Computed values

Within r2SCAN+rVV10, the (110) surface of Ti2CrZn in P4/mmm (6.5 Å film) is found to have a work function φ of 4.47 eV.

Within DFT-r2SCAN, the (01-12) intermetallic Zr2VFe3 surface in R-3m (outermost layer a half layer of VFe, subsurface Zr) is found to have a work function φ of 3.78 eV.

Within r2SCAN+rVV10, the (101) intermetallic NbMn2 surface in I4/mmm is found to have a work function φ of 4.01 eV.

Within DFT-r2SCAN, the (101) surface of Ti2P (titanium phosphide) in Pnma is found to have a work function φ of 4.02 eV.

Within r2SCAN+rVV10, the (010) surface of La6SnP4 (lanthanum tin phosphide) in Cmcm (outermost layer 2 La, subsurface LaSn) is found to have a work function φ of 3.18 eV.

Within DFT-r2SCAN, the (0001) surface of WCo7 in P-6m2 (ending in 4 Co over WCo3) is found to have a work function φ of 4.88 eV.

Within DFT-r2SCAN, the (100) intermetallic SmTl surface in Pm-3m (outermost layer Sm, subsurface Tl) is found to have a work function φ of 3.28 eV.

The (105) surface of SmCuP2 (samarium copper phosphide) in I4/mmm (outermost layer a half layer of P, subsurface Cu) was studied in DFT-r2SCAN, where its work function φ equals 4.19 eV.

the (100) intermetallic Pd5Sn surface in C2/m (4.1 Å thick) was studied in DFT-PBEsol, where its work function φ equals 4.74 eV.

the (110) β-Mg24Y5 surface (outermost layer 2 Mg, subsurface YMg2) was studied in DFT-r2SCAN, where its work function φ equals 3.45 eV.

the (10-11) intermetallic LaPt2Zn3 surface in P6/mmm (outermost layer Zn, subsurface Pt) was studied in DFT-r2SCAN, where its work function φ equals 4.21 eV.

Within DFT-r2SCAN, the (101) surface of BeCdSn2P4 (beryllium cadmium tin phosphide) in I-4 (outermost layer a half layer of Cd, subsurface P) is found to have a work function φ of 4.83 eV.

Within DFT-PBEsol, the (100) intermetallic Ti6RuFe surface in I4/mmm (10.6 Å thick) is found to have a work function φ of 4.22 eV.

the (100) intermetallic Ti2Co surface in Fd-3m (outermost layer Ti, subsurface 2 Co) was studied in DFT-r2SCAN, where its work function φ equals 3.72 eV.

the (100) intermetallic PuSn3 surface in Pm-3m (outermost layer 2 Sn, subsurface PuSn) was studied in DFT-r2SCAN, where its work function φ equals 4.49 eV.

Within DFT-r2SCAN, the (111) rock-salt tin arsenide surface in Fm-3m (outermost layer Sn, subsurface As) is found to have a work function φ of 4.49 eV.